HfNbNi6 [Pmm2] by DFT (r2SCAN) => unit-cell volume 98.80 Å³, number of atoms in the cell 8
Cu2InScO4 [P-3m1] by DFT (LDA) => unit-cell volume (Z = 1) 102.5 Å³, volume per atom 12.82 Å³
FeRhPt2 [Cmmm] by DFT (r2SCAN) => unit-cell volume (8 atoms) 114.4 Å³, volume per atom 14.30 Å³
KCrW2O8 [P-3m1] by r2SCAN+U => unit-cell volume 195.4 Å³, number of atoms in the cell 12
Mg4ZnCdO6 [C2] by GAM => unit-cell volume (Z = 2) 254.8 Å³
HfRhGe [Pnma] by HISS => unit-cell volume 193.7 Å³, number of atoms in the cell 12
Ca4Cr3O10 [I4/mmm] by PBE+U => unit-cell volume (Z = 2) 393.4 Å³
NaCdClBr2 [P2_1/m] by DFT (PBEsol) => unit-cell volume (10 atoms) 277.6 Å³
LuMoO4 [P2/c] by hybrid DFT (HSE06) => unit-cell volume 140.2 Å³, number of formula units Z 2
ZnTi5 [P-6m2] by WC => unit-cell volume 98.02 Å³, number of formula units Z 1, volume per atom 16.34 Å³
Nb2Ni3Ir3 [Pmmm] by DFT (r2SCAN) => unit-cell volume 108.5 Å³, number of atoms in the cell 8
Ti3CO [P3112] by DFT (r2SCAN) => unit-cell volume (30 atoms) 347.7 Å³
Yb(OH)2 [P-3m1] by r2SCAN+D4 => unit-cell volume 55.50 Å³, number of atoms in the cell 5
YScInN3 [P3m1] by DFT (PBE) => unit-cell volume (6 atoms) 78.51 Å³
ScNi15Zn4 [P4/mmm] by DFT (r2SCAN) => unit-cell volume 225.8 Å³, number of atoms in the cell 20
Rb6HgSe4 [P63mc] by r2SCAN+rVV10 => unit-cell volume 807.8 Å³, number of atoms in the cell 22, volume per atom 36.72 Å³
TiB [Cmcm] by hybrid DFT (HSE06) => unit-cell volume 83.52 Å³, number of formula units Z 4
HgCd3SeTe3 [P3m1] by B1WC => unit-cell volume 259.5 Å³, number of atoms in the cell 8, volume per atom 32.44 Å³
Cd4Se3Te [Cm] by vdW-DF-cx => unit-cell volume (16 atoms) 475.2 Å³
Pd12Au3Ga [P4/mmm] by DFT (r2SCAN) => unit-cell volume 245.0 Å³, number of formula units Z 1
BaPoO3 [Pnma] by DFT (r2SCAN) => unit-cell volume (20 atoms) 395.4 Å³
PdCrTiO6 [P42nm] by r2SCAN+U => unit-cell volume 183.2 Å³, number of atoms in the cell 18
In3PAsSb [Imm2] by PBE+D3 => unit-cell volume 365.1 Å³, number of atoms in the cell 12
Co2GaGe2 [P-3m1] by DFT (r2SCAN) => unit-cell volume (5 atoms) 67.15 Å³